Calculated properties

Ag2 Cd1 Ge1 S4 in Pc was studied in r2SCAN, where its magnetic moment equals 0.00 μB/formula unit.
Cu2 Li1 Si2 in I4/mmm was studied in PBEsol, where its total magnetic moment equals 0.00 μB per formula unit.
Within r2SCAN, Co1 Fe2 Ni1 in Fm-3m is found to have a total magnetic moment per formula unit of 8.8 μB.
Co1 Ni6 Ti1 in P4/mmm was studied in LDA (remark: another spin order may be lower), where its magnetic moment per formula unit equals 3.27 μB.